{"formula": "Ca2Ga2O5", "sg": "Ima2", "case": "-2% biaxial strain in the (001) plane", "xc": "DFT-r2SCAN", "longest Ca bond length in the first coordination shell [Å]": 2.566, "strain perpendicular to the (001) plane [%]": 1.502}